First-principles data

Calculations on ordered In0.5Ga0.5S0.75Se0.25 (P3m1) (at 4.5 GPa) with PET-MAD-S 1.6+D3(BJ) (machine-learned potential) (remark: without LO-TO splitting) yield a top optical phonon of 353 cm-1.